1. orthorhombic In3Rh3Mg2 (Immm): r2SCAN ε′(633 nm) -0.59, absorptive part ε2 of the complex permittivity for 633 nm light 18
2. orthorhombic CuTaSi (Imma): r2SCAN ε′(633 nm) 6.3, absorptive part ε2 of the complex permittivity for 633 nm light 23